{"compound": "C₂LuNi", "space_group": "Amm2, No. 38", "method": "DFT-r2SCAN", "volume of the conventional unit cell [Å³]": 91.36, "number of formula units Z": 2, "volume per atom [Å³]": 11.42}
{"compound": "TaReS2Se2", "space_group": "R3m", "method": "PBE+D3(BJ)", "unit cell volume (hexagonal axes, Z = 3) [Å³]": 337.2, "volume per atom [Å³]": 18.73}
{"compound": "γ-copper(I) chloride", "method": "PBEsol+D3(BJ)", "cell volume [Å³]": 143.9, "number of atoms in the cell": 8, "volume per atom [Å³]": 17.98}
{"compound": "AgS₆Sb₂Ta", "space_group": "P2₁, No. 4", "method": "r2SCAN+rVV10", "conventional cell volume (40 atoms) [Å³]": 912.8}
{"compound": "ε-dititanium nitride", "space_group": "P4₂/mnm, No. 136", "method": "DFT-r2SCAN", "conventional cell volume (Z = 2) [Å³]": 73.62}
{"compound": "HfTe₆Ti₂", "space_group": "P3̄1m, No. 162", "method": "vdW-DF3-opt1", "unit cell volume (9 atoms) [Å³]": 245.0, "volume per atom [Å³]": 27.22}
{"compound": "TlPa3O8", "space_group": "P-3m1", "method": "r2SCAN+rVV10", "unit cell volume (Z = 1) [Å³]": 179.9, "volume per atom [Å³]": 14.99}
{"compound": "K₃RbS₂", "space_group": "P4̄m2, No. 115", "method": "DFT-r2SCAN", "cell volume (6 atoms) [Å³]": 211.5, "volume per atom [Å³]": 35.25}
{"compound": "AlC₄Hf₂Ti", "space_group": "Pmmm, No. 47", "method": "vdW-DF-C09", "volume of the unit cell (Z = 1) [Å³]": 90.64}
{"compound": "A-type yttrium oxide", "space_group": "P3̄m1, No. 164", "method": "DFT-PBEsol", "unit-cell volume [Å³]": 66.25, "number of formula units Z": 1}
{"compound": "SnPb3SSe2Te", "space_group": "Pmmm", "method": "DFT-PBEsol", "unit cell volume (8 atoms) [Å³]": 227.2}
{"compound": "Ga₄Pb", "space_group": "I4/m, No. 87", "method": "DFT-r2SCAN", "unit cell volume (10 atoms) [Å³]": 207.5, "volume per atom [Å³]": 20.75}
{"compound": "C36H26S4", "space_group": "P-1", "method": "r2SCAN+rVV10", "cell volume (Z = 1) [Å³]": 653.4}
{"compound": "InPd", "space_group": "P63/mmc", "method": "HSE03", "volume of the unit cell [Å³]": 81.65, "number of atoms in the cell": 4}
{"compound": "HgMoSe₆Th", "space_group": "P6̄2c, No. 190", "method": "r2SCAN+rVV10", "unit cell volume (18 atoms) [Å³]": 403.4}
{"compound": "CsF₂Na", "space_group": "R3̄m, No. 166", "method": "r2SCAN+D3(BJ)", "unit cell volume (hexagonal axes) [Å³]": 222.7, "number of atoms in the cell": 12}